{"compound": "CoPt4Zn", "space_group": "P4/mmm", "method": "WC", "magnetic moment [μB per formula unit]": 2.66}
{"compound": "Ba2La4Rh11", "space_group": "P-3m1", "method": "DFT (PBE)", "magnetic moment [μB per formula unit]": 0.00}
{"compound": "Co5Ni7", "space_group": "Cmmm", "method": "DFT (PBEsol)", "magnetic moment [μB per formula unit]": 12.64}
{"compound": "ScZrCoSi", "space_group": "No. 38", "method": "r2SCAN meta-GGA", "magnetic moment [μB per formula unit]": 0.00}
{"compound": "K2MgNiF6", "space_group": "No. 123", "method": "r2SCAN0", "remark": "other calculations of this phase find no net moment", "magnetic moment [μB per formula unit]": 2.0}
{"compound": "ScZr2In3", "space_group": "No. 65", "method": "r2SCAN meta-GGA", "magnetic moment [μB per formula unit]": 0.00}
{"compound": "La2BiO2", "space_group": "I4/mmm", "method": "r2SCAN+rVV10", "magnetic moment [μB per formula unit]": 0.00}
{"compound": "CaBe2Ge2", "space_group": "No. 129", "method": "DFT (PBE)", "magnetic moment [μB per formula unit]": 0.00}
{"compound": "Cu2BeSiTe4", "space_group": "No. 111", "method": "r2SCAN meta-GGA", "magnetic moment [μB per formula unit]": 0.00}
{"compound": "Y4Al3FeI4", "space_group": "No. 8", "method": "rev-vdW-DF2", "magnetic moment [μB per formula unit]": 0.4}
{"compound": "HfTi2VSe8", "space_group": "No. 10", "method": "r2SCAN+rVV10", "remark": "another spin order may be lower", "magnetic moment [μB per formula unit]": 1.09}
{"compound": "Rb4LiSn8TeI3Cl16", "space_group": "No. 1", "method": "HSEsol", "magnetic moment [μB per formula unit]": 0.00}
{"compound": "Ti6Ge", "space_group": "R-3m", "method": "r2SCAN meta-GGA", "magnetic moment [μB per formula unit]": 0.00}
{"compound": "SnFe3Mn4O12", "space_group": "No. 204", "method": "PBE+U", "magnetic moment [μB per formula unit]": 0.00}
{"compound": "cubic perovskite potassium manganese chloride", "method": "SCAN", "magnetic moment [μB per formula unit]": 0.00}
{"compound": "Sr2CuFeF9", "space_group": "No. 4", "method": "PBE+U", "remark": "another spin order may be lower", "magnetic moment [μB per formula unit]": 4.00}